DFT results

| formula | space group | theory | result |
|---|---|---|---|
| AcLuO₆RaTi | F4̄3m, No. 216 | PBE0 | calculated Eg 5.29 eV |
| MgI₂(0001) [P3̄m1]/Al₂O₃(0001) [R3̄c] stack | - | r²SCAN+rVV10 with HSE06 band edges | valence band step from Al₂O₃ to MgI₂ 0.632 eV; conduction band step from Al₂O₃ to MgI₂ -3.43 eV |